Calculated properties

HgCdTe2 (Cm) by HSE06 -> calculated band gap Eg 0.73 eV
IrBiS (P213) by HSE06 -> calculated band gap Eg 1.47 eV
BaScAgS2Se (Cmcm) by DD-PBE0 -> calculated band gap Eg 2.00 eV
FrAmCl3 (I4/mcm) by HSE06 -> calculated band gap Eg 1.93 eV
Ba3Gd4O9 (R3) by r2SCAN -> calculated band gap Eg 3.50 eV
V5MoC4 (P4/m) by HSE06 -> calculated band gap Eg 0.00 eV
TiTe3 (P4/mmm), -2% biaxial strain in the (110) plane by HSE06 -> calculated band gap Eg 0.00 eV
HfTi7O16 (P1), +2% uniaxial strain along [001], other dimensions held by HSEsol -> calculated band gap Eg 3.87 eV